Calculated properties

Within PBE, K3O3N (space group I4cm) is found to have a volume of the conventional unit cell of 564.5 Å³ and a number of formula units Z of 4.

Within SevenNet-l3i5 (machine-learned potential), Al2AgAu2Mg (space group P-3m1) is found to have a volume of the conventional unit cell (6 atoms) of 103.6 Å³ and a volume per atom of 17.27 Å³.

Within HSE06, MnP-type palladium monogermanide (space group Pnma) is found to have a volume of the conventional unit cell of 127.4 Å³ and a number of atoms in the cell of 8.

Within r2SCAN, TlAg(NO2)2 (space group C2/m) is found to have a volume of the conventional unit cell of 253.8 Å³ and a number of atoms in the cell of 16.

Within r2SCAN, CaPt2Au4 (space group I4/mmm) is found to have a volume of the conventional unit cell of 259.7 Å³ and a number of atoms in the cell of 14.

AuAgRb2Cl5F (space group Fmm2) was studied in PET-MAD-S 1.6+D3(BJ) (machine-learned potential), where its volume of the conventional unit cell equals 1044 Å³ and its number of formula units Z equals 4.

Sn3Pd2 (space group P63/mmc) was studied in r2SCAN, where its volume of the conventional unit cell (Z = 2) equals 215.0 Å³.

Within r2SCAN, PuErNa2O6 (space group R-3) is found to have a volume of the conventional unit cell (hexagonal axes, 30 atoms) of 406.2 Å³.

CrZr6Sb2 (space group P-62m) was studied in HSE06, where its volume of the conventional unit cell equals 191.9 Å³ and its number of formula units Z equals 1.

In2MgSr4 (space group R-3m) was studied in r2SCAN, where its volume of the conventional unit cell (hexagonal axes) equals 802.6 Å³ and its number of atoms in the cell equals 21.

HgZnSe2 (space group Cm) was studied in TPSSh, where its volume of the conventional unit cell equals 421.0 Å³, its number of formula units Z equals 4 and its volume per atom equals 26.31 Å³.

Within PBEsol, Al2CTe (space group R3m) is found to have a volume of the conventional unit cell (hexagonal axes, 12 atoms) of 227.6 Å³.